Simulation summary

When Mn2Co (space group C2/m) is calculated with r2SCAN meta-GGA, the Drude plasma energy ħΩ_p is 2.23 eV, the rms electron group velocity at E_F is 1.96 ×10⁵ m/s, the resistivity–mean free path product (ρλ) is 21.4 ×10⁻¹⁶ Ω m², the smallest intraband plasma frequency is 1.62 eV, the plasma frequency along the direction where it is highest is 2.58 eV and the resistivity scaling figure of merit ρλ for the best axis is 17.4 ×10⁻¹⁶ Ω m². We ran r2SCAN+U on NiCo(TeO3)2 (space group C2) and found that its slope of E_g versus pressure is -4.5 meV/GPa, its calculated change in band gap per unit volumetric strain is 0.18 eV, its logarithmic volume derivative of the magnetic moment is 0.07 and its bulk modulus of elasticity is 39.0 GPa. When Zn2GaAl3 (space group P63/mmc) is calculated with r2SCAN meta-GGA, the Drude plasma energy ħΩ_p is 8.33 eV, the rms electron group velocity at E_F is 11.9 ×10⁵ m/s, the resistivity–mean free path product (ρλ) is 9.19 ×10⁻¹⁶ Ω m², the smallest intraband plasma frequency is 8.13 eV, the plasma frequency along the direction where it is highest is 8.43 eV and the resistivity scaling figure of merit ρλ for the best axis is 8.59 ×10⁻¹⁶ Ω m². When ordered In0.8Al0.2As (space group I-4m2) is calculated with MACE-MPA-0+D3(BJ) (machine-learned potential), the lowest zone-center optical phonon frequency (negative if imaginary) is 45.53 cm^-1. When a dilute Cu impurity in D024 TiPd3 (space group P63/mmc) is calculated with r2SCAN meta-GGA (remark: it replaces Ti), the dissolution enthalpy under solute-saturated conditions is -0.48 eV and the volume change is -2.0 Å³ per solute atom. When Y2CS (space group R-3m) is calculated with r2SCAN meta-GGA, the V/N is 19 Å3/atom. We ran r2SCAN meta-GGA on ordered Sc2Sn0.5Si0.5C (space group P-6m2) and found that its volume-normalized absorption cross section of a small nanosphere in water (400–700 nm) is 19 μm²/μm³ and its volume-normalized absorption cross section of a small nanosphere in water (700–1350 nm) is 5.3 μm²/μm³. We ran HSEsol on CsKBa2Sb2 (space group P-3m1) (1 + 1 superlattice) and found that its m_e* is 0.34 m_e. We ran r2SCAN meta-GGA on the Li-Si pair (Li(i)–Si(Hf)) in monoclinic HfO2 (space group P21/c) (remark: some electrons of Si_Hf(-2) may be the host's own) and found that its E_b (Si(Hf)^-2 + Li(i)^+1 ⇌ (Si(Hf)–Li(i))^-1, positive means attraction) is 1.63 eV. When SrSO4 (space group P6422) (at T = 600 K) is calculated with r2SCAN meta-GGA, the frequency at 90% cumulative lattice thermal conductivity for 100 nm grains is 144 cm^-1. When conduction electrons in MgScRhO4 (space group Imma) is calculated with r2SCAN + SOC, the maximum S²σ/τ at 300 K is 14 ×10¹⁰ W/(m K² s), the maximum S²σ/τ at 600 K is 38 ×10¹⁰ W/(m K² s) and the maximum S²σ/τ at 900 K is 59 ×10¹⁰ W/(m K² s). We ran r2SCAN meta-GGA on La2CuP2O (space group C2/m) (at T = 300 K) and found that its lattice thermal conductivity is 4.7 W/(m K), its isotope-pure lattice thermal conductivity (LTC) is 4.7 W/(m K), its lattice thermal conductivity at a grain size of 100 nm is 3.1 W/(m K), its phonon thermal diffusivity is 2.5 mm²/s, its volumetric heat capacity at constant volume is 1.87 MJ/(m³ K) and its heat-capacity-weighted relative anharmonic linewidth (% of phonon frequency) is 1.6. When Sr4Pb3SnTe8 (space group R-3m) is calculated with r2SCAN+rVV10, the Pb-site V_zz is 2.25 ×10²¹ V/m², the EFG asymmetry (Pb) is 0.12, the Sn-site V_zz is 1.04 ×10²¹ V/m² and the EFG asymmetry (Sn) is 0.00. When Zr7Ni10 (space group Cmce) is calculated with r2SCAN meta-GGA, the bulk modulus B is 158 GPa. We ran r2SCAN meta-GGA on SiO2 (space group C222) and found that its isochoric specific heat capacity (298 K) is 0.736 J/g·K. In the lab, BP (adamantine, F-43m) shows a band gap of 2.0 eV (300 K). We ran HSE06 hybrid DFT on wurtzite BP (space group P63mc) and found that its calculated energy gap is 1.7 eV.